Simulation summary

Formula & Space group & Theory & Remark & Result \\
\hline
LaPtAl & P4/nmm, no. 129 & r2SCAN & - & cell volume V 133.0 Å³; number of formula units Z 2 \\
PbGe(BO$_3$)$_2$ & R$\bar{3}$, no. 148 & r2SCAN & - & conventional cell volume (hexagonal axes, Z = 3) 330.9 Å³ \\
antifluorite dipotassium telluride & - & PBEsol & - & cell volume 525.3 Å³; number of formula units Z 4 \\
TeO3 & Pnna & PBEsol & - & unit-cell volume (Z = 4) 210.5 Å³ \\
Zr$_4$GaC$_2$As & P$\bar{6}$m2, no. 187 & r2SCAN & - & cell volume (Z = 1) 134.0 Å³; volume per atom 16.75 Å³ \\
Ra$_2$ZnSb$_2$ & Ibam, no. 72 & r2SCAN+rVV10 & - & unit cell volume 759.0 Å³; number of atoms in the cell 20; volume per atom 37.95 Å³ \\
Ge2C3 & R3m & rVV10 & - & unit cell volume (hexagonal axes) 347.4 Å³; number of formula units Z 6 \\
SrPbP & P4/nmm, no. 129 & r2SCAN & - & unit cell volume 181.0 Å³; number of atoms in the cell 6 \\
ThSnTe & P4/nmm & r2SCAN & - & unit cell volume 179.8 Å³; number of formula units Z 2; volume per atom 29.96 Å³ \\
Heusler NbNi2Ga & Fm-3m & PBEsol & - & unit-cell volume (Z = 4) 206.5 Å³; volume per atom 12.91 Å³ \\
MgZnS$_2$ & R$\bar{3}$m, no. 166 & r2SCAN & - & unit cell volume (hexagonal axes) 274.2 Å³; number of formula units Z 3 \\
Hf$_8$N$_5$ & P$\bar{4}$m2, no. 115 & r2SCAN & - & unit cell volume 185.2 Å³; number of formula units Z 1 \\
Mn$_8$CoNi$_3$Al$_4$ & P$\bar{4}$3m, no. 215 & PBEsol & doubtful & volume of the unit cell (Z = 1) 183.7 Å³ \\
Mg$_2$Ga & I4/mcm, no. 140 & r2SCAN & - & volume of the unit cell (Z = 4) 243.5 Å³ \\
MnRuCoSi & F-43m & PBEsol & - & unit cell volume (Z = 4) 187.5 Å³ \\
Hg2SnGeAs3P & P1 & MACE-MPA-0+D3(BJ) (machine-learned potential) & - & volume of the conventional unit cell (8 atoms) 205.6 Å³ \\
Cu2Ga3 & C2/c & r2SCAN & - & unit-cell volume (Z = 4) 298.6 Å³ \\
Ni2AuAgSn4 & C2/m & r2SCAN & - & cell volume V (Z = 2) 314.2 Å³ \\
CaSiCl$_6$ & Fm$\bar{3}$m, no. 225 & LDA & - & volume of the unit cell 907.9 Å³; number of formula units Z 4; volume per atom 28.37 Å³ \\
A-site-ordered perovskite YCu$_3$V$_4$O$_{12}$ & - & r2SCAN & - & conventional cell volume 387.2 Å³; number of atoms in the cell 40; volume per atom 9.680 Å³ \\
NiOBr & Pmmn, no. 59 & rVV10 & - & unit cell volume (6 atoms) 98.69 Å³ \\
Fe$_8$Ir & I4/mmm, no. 139 & PET-OMat-S (machine-learned potential) & - & cell volume V (Z = 2) 216.6 Å³; volume per atom 12.03 Å³ \\
Sc$_2$GaN$_3$ & Cmc2$_1$, no. 36 & AM05 & - & unit cell volume 299.8 Å³; number of atoms in the cell 24 \\
Ag2SiTe3 & Cm & r2SCAN+D3(BJ) & - & unit cell volume (12 atoms) 358.9 Å³ \\
La$_3$MoAs$_5$ & P6$_3$/mcm, no. 193 & r2SCAN+rVV10 & - & unit cell volume (Z = 2) 412.6 Å³ \\
C$_9$H$_{19}$Cl$_2$N$_3$O$_5$Pt & P$\bar{1}$, no. 2 & r2SCAN+rVV10 & - & cell volume (Z = 2) 733.2 Å³ \\
Ba$_2$OsInO$_6$ & Fm$\bar{3}$m, no. 225 & PBEsol & not the ground state & unit cell volume (40 atoms) 550.5 Å³ \\
Hf$_3$CrC$_2$N$_2$ & P4mm, no. 99 & PET-OMat-S (machine-learned potential) & - & unit cell volume (8 atoms) 92.89 Å³; volume per atom 11.61 Å³ \\
Zn$_2$STe & P3m1, no. 156 & Stillinger-Weber (force field) & - & unit-cell volume 192.9 Å³; number of formula units Z 2 \\
FeInIrS$_5$ & P2/m, no. 10 & r2SCAN+rVV10 & - & cell volume 616.6 Å³; number of formula units Z 4 \\
ZnCdAt4 & P2221 & optB88-vdW & - & unit cell volume (12 atoms) 506.7 Å³; volume per atom 42.22 Å³ \\
VMn$_2$AlO$_6$ & R3, no. 146 & PBE & not the ground state & volume of the unit cell (hexagonal axes, 30 atoms) 299.0 Å³ \\